IrSr2Ge in Amm2, (110) surface, 9.5 Å thick layer | hybrid DFT (HSE06) | DOS near E_F (about ±0.2 eV): 0.415 states/eV per atom
NbRbCs2OF5 in I4mm, indium dopant on a niobium site, 1 of 4 replaced | DFT-PBEsol (remark: doubtful: a missing or small moment may come from starting with too little spin, or none) | DOS near E_F (about ±0.4 eV): 0.215 states/eV per atom
In5NP2As2 in R3m, biaxial ε_∥ = -1.6%, (0001) plane | MACE-MPA-0 (machine-learned potential) | lowest optical-branch frequency at the BZ center (negative for an imaginary mode): 32.91 1/cm
Ba2As in I4/mmm, (101) surface, half a plane of Ba termination above Ba and As | r2SCAN+rVV10 | azimuthally averaged tensile surface stress: 0.5 N/m
TaLaN3 in P21/c | DFT (r2SCAN) | average QTAIM atomic volume of La: 18.5 Å3 | average QTAIM atomic volume of Ta: 10.7 Å3 | average QTAIM atomic volume of N: 13.0 Å3
WMg2AgO6 in P1, calculated at 300 K | DFT (r2SCAN) | 50% quantile of the κ_L-weighted phonon frequency distribution for a 100 nm grain size: 67 1/cm | 90% quantile of the κ_L-weighted phonon frequency distribution for a 100 nm grain size: 210 1/cm
NbTaLa2N4O2 in Pm | hybrid DFT (HSE06) | CBM effective mass: 0.75 m_e
TaOBr3 in C2/m, calculated at 600 K | r2SCAN+rVV10 | median MFP of heat-carrying phonons: 3.7 nm | v_median of heat-carrying phonons: 5.1 km s⁻¹ | τ_median of heat-conducting phonons: 0.93 ps
ScAg4Y3S8 in R-3m | r2SCAN+rVV10 | ΔE_hull: 38 meV/atom | cohesive energy: 4.91 eV atom⁻¹ | ρ: 5.03 g/cm^3
Ba2SrCaTe4 in P2/m, electrons | r2SCAN + SOC | Seebeck coefficient (1e+18 cm⁻³ doping, 600 K): -578 μV/K | Seebeck coefficient (1e+19 cm⁻³ doping, 600 K): -381 μV/K | Seebeck coefficient (1e+20 cm⁻³ doping, 600 K): -194 μV/K | Seebeck coefficient (1e+21 cm⁻³ doping, 600 K): -61 μV/K
B3 AlSb, ε_[110] = -1%, uniaxial | PBEsol+D3(BJ) | lowest optical-branch frequency at the BZ center (negative for an imaginary mode): 330.5 1/cm
NbScCd2O6 in P21/c | r2SCAN shifted to the HSE06 gap | energy at which direct absorption first reaches 1 per micrometre: 4.57 eV | calculated absorption edge offset above E_g: 0.31 eV | energy at which direct absorption first reaches 10 per micrometre: 4.77 eV | direct optical absorption coefficient α at λ = 589 nm: 0.00 per μm | η_max of an ideal 0.5 μm thick solar cell (direct transitions only): 0.0 %
Ta9O25As in I-4 | DFT (r2SCAN) | average QTAIM atomic volume of Ta: 9.3 Å3 | average QTAIM atomic volume of As: 7.3 Å3 | average QTAIM atomic volume of O: 14.8 Å3
Rh2TiHf in Fm-3m | DFT (r2SCAN) | n(Hf 5d) per atom summed over filled states: 2.9 | centroid of the occupied Hf 5d PDOS (E_F = 0): -3.47 eV | n(Ti 3d) per atom summed over filled states: 2.7 | centroid of the occupied Ti 3d PDOS (E_F = 0): -2.59 eV | n(Rh 4d) per atom summed over filled states: 8.3 | centroid of the occupied Rh 4d PDOS (E_F = 0): -3.51 eV
CaRh2GaSi in I4mm | DFT (LDA) | E_form: -0.89 eV atom⁻¹
Cd2SrBr6 in C2/m | r2SCAN+rVV10 | NN Cd–Br separation: 2.54 Å | NN Sr–Br separation: 3.03 Å